Calculated properties

We ran r²SCAN on Rb3Ba2RhO6 (C2/m) and found that its ΔE_hull is 50 meV/atom, its E_coh per atom is 4.11 eV per atom and its ρ is 5.42 g/cc.
We ran r²SCAN on Sc2MgAl (P4/mmm) and found that its 450 nm reflectance is 53 %, its 550 nm reflectance is 59 %, its 633 nm reflectance is 58 % and its 650 nm reflectance is 58 %.
When MgTi2O2(PO4)2 (P21/c) is calculated with r2SCAN shifted to the HSE06 gap, the energy at which direct absorption first reaches 1 per micrometre is 5.19 eV, the calculated E_onset − E_g is 0.12 eV, the energy at which direct absorption first reaches 10 per micrometre is 5.45 eV, the direct absorption coefficient at 589 nm is 0.00 per μm and the η_max of an ideal 0.5 μm thick solar cell (direct transitions only) is 0.0 %.
We ran r²SCAN on a neutral Cu-site vacancy in wurtz-stannite Cu2CdSiS4 (Cu-rich limit) and found that its formation energy E_f is 0.53 eV.
When CuSnP2 (I-42d) is calculated with r²SCAN, the Bader partial charge averaged over Cu sites is 0.30 e, the Bader partial charge averaged over Sn sites is 0.96 e and the Bader partial charge averaged over P sites is -0.63 e.
When a Ge-site vacancy in MgGeN2 (Cm) (position 2a, x/a = 0.75, y/b = 0, z/c = 0.27) is calculated with r2SCAN with HSE06 band edges (remark: further charges may be stable), the no. of unpaired e⁻ (charge +2) is 0.00, the no. of unpaired e⁻ (charge +1) is 1, the no. of unpaired e⁻ (charge 0) is 0.00, the no. of unpaired e⁻ (charge -1) is 1, the no. of unpaired e⁻ (charge -2) is 2 and the no. of unpaired e⁻ (charge -3) is 1.
When VCrP (Ima2) is calculated with r²SCAN, the V 3d partial density of states at the Fermi level per eV per V atom is 0.79, the Cr 3d partial density of states at the Fermi level per eV per Cr atom is 0.75 and the P 3p partial density of states at the Fermi level per eV per P atom is 0.059.
When Na2Pb2(CO3)3 (Amm2) is calculated with r²SCAN, the m_h* (∥ a) is 0.88 m_0, the m_h* (∥ b) is 1.0 m_0 and the hole effective mass along the c axis is 2.6 m_0.
We ran r²SCAN on Ag2GaBO4 (I-4) and found that its elastic modulus c11 is 218 GPa, its elastic modulus c12 is 126 GPa, its elastic modulus c13 is 134 GPa, its elastic modulus c33 is 164 GPa, its elastic modulus c44 is 34.7 GPa and its elastic modulus c66 is 36.2 GPa.
When a (001) slab of EuVO4 (about 11 Å thick, with selenium in place of the outermost oxygen) is calculated with r²SCAN (remark: doubtful: the cell isn't fully relaxed), the work function is 4.94 eV.
We ran r²SCAN on Sr3MgGe2 (Ibam) and found that its elastic modulus c44 is 18.5 GPa, its elastic modulus c55 is 29.2 GPa and its elastic modulus c66 is 29.5 GPa.
We ran r²SCAN on post-perovskite CaPtO3 and found that its minimum platinum–oxygen bond distance d_min is 2.01 Å and its minimum calcium–oxygen bond distance d_min is 2.28 Å.
We ran r2SCAN+rVV10 on Sc2Ti2O7 (Fd-3m) and found that its compression modulus is 215 GPa.
We ran r²SCAN on La4MgIn3 (I4/mmm) and found that its absorption cross section per particle volume (C_abs/V) for a small sphere immersed in water, 400 to 700 nm is 17 μm²/μm³ and its absorption cross section per particle volume (C_abs/V) for a small sphere immersed in water, 700 to 1350 nm is 4.6 μm²/μm³.
When MgGa2SnN4 (I-42m) is calculated with r²SCAN, the single-axis rms displacement u_rms (Mg, 298 K) is 0.070 Å, the single-axis rms displacement u_rms (Ga, 298 K) is 0.063 Å, the single-axis rms displacement u_rms (Sn, 298 K) is 0.061 Å and the single-axis rms displacement u_rms (N, 298 K) is 0.068 Å.
When La2Mn2O3Se2 (I4/mmm) is calculated with r2SCAN and PBEsol+U, the frequency of the strongest IR mode is 294 cm⁻¹, the integrated intensity of the strongest infrared absorption band is 2789 km/mol, the sum of infrared (IR) band intensities is 7469 km/mol and the highest LO frequency of the IR-active modes is 525 cm⁻¹.
We ran r2SCAN+rVV10 on Ba3P3O10Cl (Pca2_1) and found that its ΔE_f is -3.00 eV per atom.
We ran r2SCAN+rVV10 on CrPS4 (C2/m) (600 K) and found that its median phonon mean free path for heat conduction is 37 nm, its median group velocity v_g of the heat carriers is 3.0 km s⁻¹ and its median relaxation time τ of the heat carriers is 12 ps.
We ran PBEsol on SrHgSn (P63mc) (+2% uniaxial strain along [0001]) and found that its lowest optical phonon frequency at Γ (imaginary shown as negative) is 48.54 cm⁻¹.
We ran r²SCAN on YInS3 (R-3) and found that its electron DOS effective mass is 3.9 m_0, its effective DOS N_c (T = 300 K) is 1.9e+20 cm⁻³, its gap to the next-higher conduction band is 0.36 eV, its effective hole mass is 1.2 m_0, its hole density-of-states effective mass is 7.0 m_0 and its effective density of states at the valence band edge at 300 K is 4.7e+20 cm⁻³.
We ran PBEsol on In2Al3As3P2 (Imm2) (at 8 GPa) (remark: without LO-TO splitting) and found that its maximum zone-center phonon frequency (no LO-TO splitting) is 452 cm⁻¹.
When Ag3Ga(PO4)2 (C2/m) is calculated with r²SCAN, the ΔE_f is -1.68 eV per atom.
When Na3AmSb2 (P-3m1) is calculated with r2SCAN+rVV10, the electric field gradient V_zz at Sb is 8.34 ×10²¹ V/m², the EFG asymmetry parameter η at the Sb site is 0.00, the Sb quadrupolar coupling constant C_Q (absolute value) is 109 MHz and the maximum antimony nuclear quadrupole resonance (NQR) frequency is 32.8 MHz.
We ran r2SCAN+rVV10 on CaIn2P2(10-10) [P6_3/mmc] grown on NaBr(100) [Fm-3m] and found that its work of separation is 0.29 J/m², its shortest interfacial contact distance is 2.89 Å and its interface dipole Δ is 1.08 eV.